Computed values

AgGaSi2As4 (I-4)
functional: r2SCAN with the gap of HSE06, with independent particles
maximum refractive index over all polarization directions at a wavelength of 1550 nm: 3.88

monoclinic SrMn(PO4)2 (No. 12)
functional: r2SCAN+U
avg. Bader charge (Sr): 1.73 e
avg. Bader charge (Mn): 2.14 e
avg. Bader charge (P): 3.88 e
avg. Bader charge (O): -1.45 e